r²SCAN+rVV10 with HSE06 band edges run on HfS2/ZrS2 vdW heterojunction (remark: this method failed a lab check: barrier for holes) finished: ΔE_v (ZrS2 relative to HfS2) = -0.109 eV
DFT (r2SCAN) run on Ga4Pd6Y (P-6m2) finished: formation energy = -0.8 eV/atom
DFT (r2SCAN) run on NiIrIn2 (P4/mmm) finished: plasma frequency = 5.08 eV, rms Fermi velocity ⟨v_F²⟩^(1/2) = 7.23 ×10⁵ m/s, ρ_0λ product = 14.4 ×10⁻¹⁶ Ω m², min. plasma freq. = 4.69 eV, maximum plasma frequency = 5.79 eV, resistivity–mean free path product along the best axis = 11.9 ×10⁻¹⁶ Ω m²
hybrid DFT (HSE06) run on HgCd2SeS2 (Cmc21), F on S's site finished: (+/0) thermodynamic transition level above the valence band edge = 1.38 eV, (+/0) thermodynamic transition level below the conduction band edge = 0.01 eV
r²SCAN+rVV10 shifted to the HSE06 gap run on TaCu3Te3Se (R3m) finished: refractive index perpendicular to the c axis at 589 nm = 3.46, refractive index n_c at 589 nm = 3.33
DFT (r2SCAN) run on Zr2Ni2In (Cmmm) finished: average volume per atom = 18 Å3/atom
r²SCAN+rVV10 run on C6H5Ag2BrO5S (P21/c) finished: principal EFG component V_zz at the S site = -1.45 ×10²¹ V/m², EFG asymmetry parameter η at the S site = 0.83, magnitude of the S quadrupole coupling constant = 2.43 MHz, maximum sulfur nuclear quadrupole resonance (NQR) frequency = 1.35 MHz, principal EFG component V_zz at the Br site = 70.0 ×10²¹ V/m², EFG asymmetry parameter η at the Br site = 0.12
DFT (r2SCAN) run on Mn4SnSb3 (P-6m2) finished: magnitude of m_s(Sn) with SOC = 0.21 μ_B, magnitude of m_s(Sb) with SOC = 0.16 μ_B, net spin moment μ_S from a spin-orbit calculation = 14.63 μB per formula unit
DFT (r2SCAN) run on Ir2NiMn (I4/mmm) finished: mean Bader charge on manganese atoms = 0.94 e, mean Bader charge on nickel atoms = 0.22 e, mean Bader charge on iridium atoms = -0.58 e
hybrid DFT (HSE06) run on Sn2B2O5 (P1) finished: calculated smallest direct gap = 3.18 eV, bandgap calculated with spin–orbit coupling (SOC) = 3.17 eV, calculated SOC-corrected minimum direct gap = 3.18 eV
r²SCAN+rVV10 run on As2TeSe2 (C2/m) finished: incompressibility = 27 GPa
r²SCAN+rVV10 run on Sn2Ba2Sb2As (C2/m) finished: bandgap calculated with spin–orbit coupling (SOC) = 0.00 eV
r²SCAN+rVV10 run on C14H15ClO2S (P-1) finished: splitting of the top two valence bands = 0.07 eV
r²SCAN0 run on MgLi2Cl4 (Imma) finished: calculated bandgap = 8.1 eV
DFT (r2SCAN) run on Rh2SbTe3 (Pm) finished: average QTAIM atomic volume of Rh = 18.6 Å³, average QTAIM atomic volume of Sb = 24.3 Å³, average QTAIM atomic volume of Te = 26.8 Å³
PBEsol+DMFT run on GaZnTi2 (P4/mmm) finished: largest lasting magnetic moment of any d shell in the paramagnetic regime = 0.351 μ_B, largest instantaneous d-electron local moment = 1.693 μ_B, effective mass enhancement = 1.386
DFT-PBEsol run on rock salt zinc monoxide (Fm-3m), -1% strain applied along the [001] axis finished: calculated E_g (direct) = 2.214 eV; vs lab value: unstrained ZnO (wurtzite, P63mc): band gap = 3.2 eV
DFT-PBEsol run on ordered CuAlSi0.5Ge0.5Se4 (C2) finished: calculated bandgap = 1.1 eV
DFT (r2SCAN) run on Ni2NdSb2 (P4/nmm) finished: electronic density of states N(E_F) with SO coupling = 0.41 per eV per atom
DFT-PBEsol run on AlZn3 (P-6m2) finished: lowest optical-branch frequency at the BZ center (negative for an imaginary mode) = 42.74 cm^-1
DFT (r2SCAN) run on Zn3P2S8 (P-3m1) finished: NN P–S separation = 2.04 angstrom, NN Zn–S separation = 2.50 angstrom
DFT (r2SCAN) run on IrFeAs4 (P2/m) finished: formation energy = -0.3 eV/atom
r²SCAN with HSE06 band edges run on WBaTeO5F2 (P21/c), H interstitial (H_i) finished: number of unpaired electrons in the +1 charge state = 0.00, number of unpaired electrons in the 0 charge state = 1, number of unpaired electrons in the -1 charge state = 0.00
DFT (r2SCAN) run on ScHgTlF6 (P312) finished: splitting of the top two valence bands = 0.93 eV